Computed values

HSE06 hybrid DFT predicts that a random alloy of Mg$_{2}$Ge$_{0.743}$Si$_{0.257}$ (space group Fm-3m) has a calculated SOC-corrected band gap of 0.47 eV, a lowest direct bandgap E$_{g}$^dir at the computed k-points of 1.94 eV and a calculated E$_{g}$ bowing factor of 0.02 eV. HSE06 hybrid DFT predicts that a random alloy of La$_{1.25}$Lu$_{0.75}$O$_{3}$ (space group Ia-3) has a calculated SOC-corrected band gap of 4.75 eV. HSE06 hybrid DFT predicts that a random alloy of Ba0.1Ca0.9MoO4 (space group I41/a) has a calculated SOC-corrected band gap of 4.93 eV and a calculated E$_{g}$ bowing factor of 0.25 eV. r2SCAN meta-GGA predicts that Na$_{2}$BaAu$_{4}$ (space group I4/mmm) has a calculated SOC-corrected band gap of 0.00 eV. r2SCAN+rVV10 predicts that Ga$_{2}$BiAs (space group I-42d) has a calculated SOC-corrected band gap of 0.00 eV. r2SCAN meta-GGA predicts that SrBiPtO6 (space group P312) has a calculated SOC-corrected band gap of 0.00 eV. r2SCAN meta-GGA gives MoAlSb (space group I4mm) a calculated SOC-corrected band gap of 0.00 eV. r2SCAN meta-GGA gives MnRhIr$_{2}$ (space group P4/mmm) a calculated SOC-corrected band gap of 0.00 eV. r2SCAN meta-GGA gives Rh$_{2}$PdSb (space group P4/mmm) a calculated SOC-corrected band gap of 0.00 eV. HSE06 hybrid DFT gives SrCuBi (space group P-6m2) a calculated SOC-corrected band gap of 0.00 eV. HSE06 hybrid DFT predicts that K$_{4}$Pa$_{3}$TaN$_{8}$ (space group R-3m) has a calculated SOC-corrected band gap of 2.30 eV. r2SCAN meta-GGA predicts that Mg$_{4}$Pt$_{2}$InSi (space group P-6m2) has a calculated SOC-corrected band gap of 0.00 eV.